Computed values

| Crystal | Space group | System | Theory | Remark | Result |
|---|---|---|---|---|---|
| intermetallic Ba$_3$LaAu$_4$ | No. 6 | - | DFT (r2SCAN) | - | atomic volume 31.7 Å^3/atom |
| CaGeIrO$_6$ | No. 163 | at 300 K | DFT (r2SCAN) | - | force from third-order IFCs as % of that from second-order IFCs at classical thermal displacements 14; four-phonon share of heat-carrying phonon scattering in per cent 4; Wigner coherence term as a percentage of total κ$_L$ 3 |
| Cs2Sn(PO4)2 | P-3 | - | DFT (r2SCAN) | - | atomic volume 17.5 Å^3/atom |
| cesium thallium tungsten chloride (CsTlWCl$_6$) | No. 149 | - | r2SCAN+U+rVV10 shifted to the HSE06 gap | - | refractive index extrapolated to infinite wavelength 1.87; ion-clamped dielectric constant 3.49; 589 nm refractive index 1.91; optical birefringence (λ → ∞) 0.108; birefringence value (Δn) at λ = 589 nm 0.068; absorption threshold for vertical transitions at α = 1 μm⁻¹ 1.29 eV |
| intermetallic CoNiPt | No. 151 | - | DFT (r2SCAN) | - | bulk modulus B$_0$ 229 GPa |
| LiGaPo$_2$ | No. 122 | - | r2SCAN+rVV10 | - | nearest-neighbour bond length d(Ga–Po) 2.72 Å; nearest-neighbour bond length d(Li–Po) 2.81 Å |
| tantalum tungsten titanium carbide (TaWTi$_3$C$_5$) | No. 160 | on the lattice of ZrWTi3C5 | PBEsol+DMFT | - | computed VBM–CBM gap 0.00 eV |
| ordered ZnGe$_{0.5}$Si$_{0.5}$As$_2$ | No. 121 | electrons in the conduction band | HSE06 + spin-orbit coupling | - | Seebeck coefficient (1e+18 cm⁻³ doping, 600 K) -340 μV/K; Seebeck coefficient (1e+19 cm⁻³ doping, 600 K) -234 μV/K; Seebeck coefficient (1e+20 cm⁻³ doping, 600 K) -92 μV/K |
| barium manganese arsenide (BaMn$_2$As$_2$) | No. 139 | - | HSEsol | - | computed E$_g$^dir 1.23 eV |
| KSbSe$_2$ | No. 2 | - | r2SCAN+rVV10 | - | occupied Se 4p band centre relative to the VBM -1.72 eV |
| Fm-3m TiN(100) on Pm-3m SrTiO3(100), fit 2 | - | - | r2SCAN+rVV10 | this method failed a lab check: work of separation | W$_{sep}$ 1.51 J/m2 |
| calcium copper germanide (CaCuGe) | No. 194 | - | DFT (r2SCAN) | - | imaginary dielectric function ε$_2$ (interband only) at 3 eV 4.5; imaginary dielectric function ε$_2$ (interband only) at 5 eV 5.9 |